r2SCAN, from the Fermi surface predicts that Be2 Ga1 N1 (P6₃/mmc, no. 194) has a ⟨ħω_p⟩ of 6.32 eV.

r2SCAN+rVV10, from the Fermi surface predicts that Se2 Te2 Y3 (Cmmm, no. 65) has a ⟨ħω_p⟩ of 3.32 eV.

r2SCAN, from the Fermi surface gives Al3 Pt1 Ta2 (P6₃/mmc, no. 194) a ⟨ħω_p⟩ of 3.05 eV.

r2SCAN, from the Fermi surface predicts that Hf3 In1 N2 (P6₃/mmc, no. 194) has a ⟨ħω_p⟩ of 2.96 eV.

r2SCAN+rVV10, from the Fermi surface gives Bi2 Na1 Zn2 (P3̄m1, no. 164) a ⟨ħω_p⟩ of 3.85 eV.

r2SCAN+rVV10, from the Fermi surface predicts that Th2Zn2Te (R-3m) has a ⟨ħω_p⟩ of 1.86 eV.

r2SCAN, from the Fermi surface gives AgZn3 (Pmm2) a ⟨ħω_p⟩ of 8.71 eV.

r2SCAN, from the Fermi surface gives Ni5 Si3 (C2/c, no. 15) a ⟨ħω_p⟩ of 3.56 eV.

r2SCAN+rVV10, from the Fermi surface gives Sn2 Te3 Tl1 (P3̄m1, no. 164) a ⟨ħω_p⟩ of 3.34 eV.

r2SCAN, from the Fermi surface predicts that Hf3 Sn1 (P6₃/mmc, no. 194) has a ⟨ħω_p⟩ of 3.19 eV.